{"formula": "1T-SnS2", "case": "Sn interstitial", "xc": "HSE06", "remark": "further charges may be stable", "transition level above valence band (+4/+3) [eV]": 0.70, "transition level below conduction band (+4/+3) [eV]": 1.70, "transition level above valence band (+3/+2) [eV]": 0.72, "transition level below conduction band (+3/+2) [eV]": 1.68, "transition level above valence band (+2/0) [eV]": 1.90, "transition level below conduction band (+2/0) [eV]": 0.50}
{"formula": "1T-TiS2", "case": "Cl on the S site", "xc": "r2SCAN+rVV10 with HSE06 band edges", "transition level above valence band (+1/0) [eV]": 0.62, "transition level below conduction band (+1/0) [eV]": 0.00}
{"formula": "NaCl-type BaO", "case": "Cl on the O site", "xc": "HSE06", "transition level above valence band (+1/0) [eV]": 3.32, "transition level below conduction band (+1/0) [eV]": 0.00}
{"formula": "tetragonal CaB2C2", "sg": "No. 140", "case": "Ca interstitial", "xc": "r2SCAN with HSE06 band edges", "remark": "further charges may be stable", "transition level above valence band (+2/+1) [eV]": 0.90, "transition level below conduction band (+2/+1) [eV]": 0.10, "transition level above valence band (+1/0) [eV]": 0.97, "transition level below conduction band (+1/0) [eV]": 0.03}
{"formula": "triclinic C32H22F10N2O6", "sg": "No. 2", "case": "S on the F site, 2i Wyckoff site with reduced coordinates (0.26, 0.74, 0.56)", "xc": "HSE06", "transition level above valence band (+1/0) [eV]": 0.76, "transition level below conduction band (+1/0) [eV]": 2.78, "transition level above valence band (0/-1) [eV]": 2.22, "transition level below conduction band (0/-1) [eV]": 1.32}
{"formula": "thortveitite-type Y2Si2O7", "case": "N on the O site, Wyck. 2c, x/a = 0, y/b = 0, z/c = 0.5", "xc": "r2SCAN with HSE06 band edges", "transition level above valence band (+1/0) [eV]": 1.42, "transition level below conduction band (+1/0) [eV]": 5.17, "transition level above valence band (0/-1) [eV]": 2.83, "transition level below conduction band (0/-1) [eV]": 3.77}
{"formula": "orthorhombic ZnBeTe2", "sg": "No. 31", "case": "Zn-on-Te antisite, position 2a, x/a = 0, y/b = 0.86, z/c = 0.23", "xc": "r2SCAN+rVV10 with HSE06 band edges", "transition level above valence band (+2/+1) [eV]": 0.34, "transition level below conduction band (+2/+1) [eV]": 2.28, "transition level above valence band (+1/0) [eV]": 0.80, "transition level below conduction band (+1/0) [eV]": 1.83, "transition level above valence band (0/-1) [eV]": 1.34, "transition level below conduction band (0/-1) [eV]": 1.28}
{"formula": "triclinic Ti2O(PO4)2", "sg": "No. 2", "case": "Ga on the Ti site, 2i Wyckoff site with reduced coordinates (0.14, 0.38, 0.31)", "xc": "HSE06", "remark": "further charges may be stable", "transition level above valence band (0/-1) [eV]": 1.29, "transition level below conduction band (0/-1) [eV]": 3.51}
{"formula": "cubic Zn3BeTe4", "sg": "No. 215", "case": "Zn-on-Te antisite", "xc": "r2SCAN+rVV10 with HSE06 band edges", "transition level above valence band (-1/-2) [eV]": 1.85, "transition level below conduction band (-1/-2) [eV]": 0.92}
{"formula": "Hf3GeO8", "sg": "P-43m", "case": "Cr on Hf's site", "xc": "HSE06", "transition level above valence band (+2/+1) [eV]": 0.52, "transition level below conduction band (+2/+1) [eV]": 5.58, "transition level above valence band (+1/0) [eV]": 1.20, "transition level below conduction band (+1/0) [eV]": 4.91, "transition level above valence band (0/-1) [eV]": 1.79, "transition level below conduction band (0/-1) [eV]": 4.32}
{"formula": "rutile HfO2", "sg": "No. 136", "case": "Hf interstitial", "xc": "r2SCAN with HSE06 band edges", "remark": "further charges may be stable", "transition level above valence band (+1/0) [eV]": 4.67, "transition level below conduction band (+1/0) [eV]": 0.97, "transition level above valence band (0/-1) [eV]": 5.15, "transition level below conduction band (0/-1) [eV]": 0.49}
{"formula": "hexagonal Cu3Ta7O19", "sg": "No. 176", "case": "O vacancy defect, atomic position 4e: 0, 0, 0.16", "xc": "DD-RSH-CAM", "remark": "further charges may be stable", "transition level above valence band (+2/+1) [eV]": 2.09, "transition level below conduction band (+2/+1) [eV]": 1.27, "transition level above valence band (+1/0) [eV]": 2.49, "transition level below conduction band (+1/0) [eV]": 0.86}
{"formula": "tetragonal In2AlSb3", "sg": "No. 119", "case": "Sn on the In site", "xc": "DD-RSH-CAM", "transition level above valence band (+1/0) [eV]": 1.03, "transition level below conduction band (+1/0) [eV]": 0.00}
{"formula": "rhombohedral BiI3", "sg": "No. 148", "case": "Bi vacancy defect", "xc": "r2SCAN+rVV10 with HSE06 band edges", "transition level above valence band (+1/0) [eV]": 0.96, "transition level below conduction band (+1/0) [eV]": 2.12, "transition level above valence band (0/-1) [eV]": 0.97, "transition level below conduction band (0/-1) [eV]": 2.12, "transition level above valence band (-1/-3) [eV]": 1.28, "transition level below conduction band (-1/-3) [eV]": 1.80}
{"formula": "4H-SiC", "case": "vacancy-F pair (Vac_Si–F_C)", "xc": "HSE06", "transition level above valence band (+2/+1) [eV]": 0.74, "transition level below conduction band (+2/+1) [eV]": 2.40, "transition level above valence band (+1/0) [eV]": 1.72, "transition level below conduction band (+1/0) [eV]": 1.42, "transition level above valence band (0/-1) [eV]": 2.04, "transition level below conduction band (0/-1) [eV]": 1.11}
{"formula": "orthorhombic Hg2GeO4", "sg": "No. 70", "case": "Ge interstitial", "xc": "HSE06", "remark": "further charges may be stable", "transition level above valence band (+4/+2) [eV]": 1.34, "transition level below conduction band (+4/+2) [eV]": 0.95, "transition level above valence band (+2/+1) [eV]": 2.11, "transition level below conduction band (+2/+1) [eV]": 0.18, "transition level above valence band (+1/0) [eV]": 2.24, "transition level below conduction band (+1/0) [eV]": 0.04}